Calculations on tetragonal Zn2GeSiN4 (I-42m, tetragonal) with DFT-r2SCAN yield a maximum thickness-shear-mode (TSM) coupling coefficient k² of 0.9 %, a highest e31,f under substrate clamping of 0.33 C m⁻² and a maximum energy harvesting figure of merit of 1.3 GPa.